compound; space group; theory; remark; result
amorphous Hf0.7Si0.3O1.45N0.36 on 4H-SiC; -; r²SCAN with hybrid band edges; a learned potential made the glass; valence band offset (barrier for holes) 1.161 eV
monoclinic (NH₃OH)N₅·2H₂O; P2₁/c, no. 14; BSE on r²SCAN; -; "X-ray linear dichroism (XLD) at the nitrogen K edge 16.42 Mb; Bethe-Salpeter exciton binding energy E_b of the first N 1s absorption peak 4.7 eV"